First-principles data

When La4Bi4O3S8F [#121] is calculated with r2SCAN+rVV10, the net moment per formula unit is 0.00 μB.

When hexagonal pentatitanium trisilicide is calculated with BLYP, the net moment per formula unit is 0.00 μB.

When AuCu3-type TmPt3 is calculated with optB86b-vdW (remark: 4f moments left out), the total magnetic moment is 0.00 μB per formula unit.

We ran hybrid DFT (HSE06) on KEuO2 [R-3m] and found that its magnetic moment is 6.0 μB/formula unit.